Computed values

crystal & symmetry & system & method & remark & result & experiment \\
\hline
CaY4Te5 & I4/m & - & r2SCAN+rVV10 & - & elastic stiffness C16 26.9 GPa & - \\
In₈NiY₂ & #123 & - & DFT-r2SCAN & - & Vzz(Ni) -0.98 ×10²¹ V/m²; Ni-site field-gradient asymmetry parameter 0.00; modulus of the nickel nuclear quadrupole coupling e²Qq/h 3.85 MHz; maximum nickel nuclear quadrupole resonance (NQR) frequency 1.92 MHz & - \\
Br₂Ca₄PSb & #10 & - & DFT-r2SCAN & - & mean distance between the antimony site and the 6 closest atoms 3.016 Å & - \\
GaSiTe & #166 & - & r2SCAN+rVV10 & - & nearest-neighbour Ga–Si distance 2.39 Å; nearest-neighbour Ga–Te distance 2.64 Å & - \\
tetragonal lutetium orthovanadate (110)/monoclinic zirconium trisulfide (001) stack & - & - & r2SCAN+rVV10 with HSE06 band edges & - & valence-band offset (LuVO₄ minus ZrS₃) -1.92 eV; conduction-band offset (LuVO₄ minus ZrS₃) 0.53 eV & - \\
orthorhombic distrontium silicide & - & La on the Sr site, direct coordinates 0.15 0.25 0.58, Wyckoff symbol 4c & DFT-HSE06 & further charges may be stable & E(+1/0) - E_VBM 0.82 eV; E_CBM - E(+1/0) 0.00 eV & - \\
AcCa₂PaSb₄ & #10 & - & r2SCAN+rVV10 & - & m*_DOS (electrons) 0.86 m₀; conduction band effective density of states Nc at 300 K 2e+19 per cm³; energy offset of the second conduction band from the first 0.01 eV; effective mass of holes 0.46 m₀; mh* (DOS) 0.71 m₀; 300 K effective density of valence-band states NV 1.5e+19 per cm³ & - \\
Br₄CdSn & #12 & - & r2SCAN + SOC & - & valence-band spin-splitting energy 0.00 meV; valence-band spin-splitting coefficient α 0.00 eV Å; energy separation of the spin-split conduction bands 0.00 meV; SOC-induced spin-splitting parameter α (conduction band) 0.00 eV Å & - \\
AuGaO2 & R-3m & - & HSEsol & - & net magnetic moment μ 0.00 μB per atom & - \\
InHCl & I4/mmm & - & r2SCAN + SOC & - & r2SCAN Eg w/ SOC 3.07 eV & - \\
F₄N₂Sn & #2 & - & r2SCAN+rVV10 & - & me* along a 0.60 m₀; effective mass of electrons along the crystallographic b axis 0.78 m₀ & - \\
Nb₃Te₄ & #176 & - & r2SCAN+rVV10 & - & mean on-site force constant Φii of Nb 177 N/m; mean on-site force constant Φii of Te 144 N/m & - \\
CeK₃Se₆U₂ & #12 & - & r2SCAN+rVV10 & - & magnitude of ms(Ce) with SOC 1.09 μB; magnitude of ms(U) with SOC 2.52 μB; total spin moment (SOC included) 6.77 μB per formula unit & - \\
B₂MnO₄ & #15 & - & r2SCAN+U shifted to the HSE06 gap & - & refractive index in the long-wavelength limit 1.75; ion-clamped dielectric constant 3.06; index of refraction n for 589 nm light 1.77; Δn (long-wavelength limit) 0.025; Δn at 589 nm 0.027; Vd 73 & - \\
Zn3Ga2Al2 & P-1 & - & DFT-r2SCAN & - & elastic stiffness C45 18.2 GPa; elastic stiffness C46 0.6 GPa; elastic stiffness C56 0.2 GPa & - \\
CrPd₆V & #123 & - & DFT-r2SCAN & - & logarithmic volume derivative of the magnetic moment 0.84; bulk modulus B 174 GPa & - \\
HgTe₂Zn & #8 & - & DFT-HSE06 & - & volume 32.0 Å³ per atom & - \\
Ce₃PaRb₃Te₈ & #166 & - & DFT-HSE06 & - & calculated energy band gap 2.12 eV & - \\
C11H14Cl3NO3 & P21 & - & r2SCAN+rVV10 & - & Vzz(N) 2.64 ×10²¹ V/m²; N-site field-gradient asymmetry parameter 0.32; modulus of the nitrogen nuclear quadrupole coupling e²Qq/h 1.31 MHz; maximum nitrogen nuclear quadrupole resonance (NQR) frequency 1.08 MHz & - \\
Mg₃Nb₂O₈ & #12 & uniaxial [001] strain of -4.5% & DFT-r2SCAN & - & lowest Γ-point phonon frequency excluding acoustic modes (imaginary reported as negative) 124.2 1/cm & - \\
FeNbNiRu & #47 & - & DFT-r2SCAN & - & Vzz(Ni) 2.16 ×10²¹ V/m²; Ni-site field-gradient asymmetry parameter 0.10; modulus of the nickel nuclear quadrupole coupling e²Qq/h 8.48 MHz; maximum nickel nuclear quadrupole resonance (NQR) frequency 4.24 MHz; Vzz(Ru) -6.11 ×10²¹ V/m²; Ru-site field-gradient asymmetry parameter 0.17 & - \\
PdF2-type cobalt difluoride & - & - & DFT-HSE06 & - & calculated smallest direct band-gap energy Eg,dir 5.02 eV & - \\
BaTiO3 & C2/c & - & DFT-r2SCAN & - & E above hull 113 meV per atom; cohesive energy of the solid 6.34 eV atom⁻¹; crystallographic density Dx 4.34 g cm⁻³ & BaTiO3 (phase not stated): density = 6.017 g/cm³ (annealed commercial powder, X-ray diffraction) \\
Hf₃SSe & #63 & - & DFT-r2SCAN & - & lowest Γ-point phonon frequency excluding acoustic modes (imaginary reported as negative) 74.04 1/cm & - \\
Hf₇O₁₆Ti & #2 & - & DFT-r2SCAN & - & Vzz(Ti) 2.55 ×10²¹ V/m²; Ti-site field-gradient asymmetry parameter 0.42; modulus of the titanium nuclear quadrupole coupling e²Qq/h 15.2 MHz; maximum titanium nuclear quadrupole resonance (NQR) frequency 3.20 MHz & - \\
pre-perovskite lead titanium oxide & - & Ti interstitial & DFT-HSE06 & further charges may be stable & E(+3/+2) - E_VBM 2.17 eV; E_CBM - E(+3/+2) 1.34 eV; E(+2/+1) - E_VBM 3.03 eV; E_CBM - E(+2/+1) 0.48 eV & - \\
F₇Lu₂Tl & #65 & - & DFT-PBEsol & - & Debye temperature from elastic constants 254.3 K & - \\
K₃NiO₂(100) & #136 & 12.0 Å thick film & PBEsol+DMFT & - & max. long-lived d moment (PM state) 1.043 μB; max. instantaneous d moment 1.200 μB & - \\
Hg₂Mg₄S₃Se₃ & #156 & - & DFT-PBEsol & - & electron effective mass m* 0.12 m₀ & - \\
AsBr₂Cd₄Sb & #82 & - & DFT-PBEsol & - & lowest Γ-point phonon frequency excluding acoustic modes (imaginary reported as negative) 26.74 1/cm & - \\
InSZr₂ & #160 & - & DFT-r2SCAN & - & imaginary part of the interband dielectric function at 0.5 eV 24; imaginary part of the interband dielectric function at 0.75 eV 24; imaginary part of the interband dielectric function at 1 eV 41; imaginary part of the interband dielectric function at 1.25 eV 32; imaginary part of the interband dielectric function at 1.5 eV 25; imaginary part of the interband dielectric function at 2 eV 24 & - \\
La₂Li₃Ru & #166 & - & DFT-r2SCAN & - & crystallographic density Dx 5.155 g cm⁻³; avg. NN distance rNN 2.839 Å; lattice parameter along the a axis 5.216 Å; c 16.39 Å; mean distance between the lithium site and the 6 closest atoms 2.779 Å & - \\